Simulation summary

hexagonal CaHgSn (P6$_3$/mmc) by r2SCAN meta-GGA (remark: doubtful: it relaxed to a cell whose proportions differ from the given one's by over 8%) => cell volume (6 atoms) 165.0 Å³
orthorhombic ZnSnN$_2$ (Pna2$_1$) by r2SCAN meta-GGA => cell volume 215.5 Å³, number of formula units Z 4
FeGa2O4 (Imma) by r2SCAN+U => cell volume (Z = 4) 292.0 Å³
triclinic Ag₅SbPON (P1, #1) by r2SCAN+rVV10 => cell volume 1225 Å³, number of atoms in the cell 72, volume per atom 17.02 Å³
body-centered cubic Mo by DFT (PBE) => cell volume (2 atoms) 31.55 Å³
monoclinic MgAg$_4$Bi$_2$ (C2/c) by r2SCAN+rVV10 => cell volume (112 atoms) 2498 Å³, volume per atom 22.30 Å³
In4Al3Sb7 (R3m) by r2SCAN meta-GGA => cell volume (hexagonal axes) 1374 Å³, number of formula units Z 3
FeB-type TiSi (Pnma) by revTPSS => cell volume (Z = 4) 116.1 Å³
Na10O3Cl4 (I4/mmm) by r2SCAN meta-GGA => cell volume (Z = 2) 631.7 Å³
hexagonal TaN (P6$_3$/mmc) by DFT (PBEsol) => cell volume 42.49 Å³, number of atoms in the cell 4
TaNbSi (Fmmm) by r2SCAN meta-GGA => cell volume (Z = 8) 387.7 Å³
ScTaCo (P4/nbm) by r2SCAN+rVV10 => cell volume (24 atoms) 395.2 Å³, volume per atom 16.47 Å³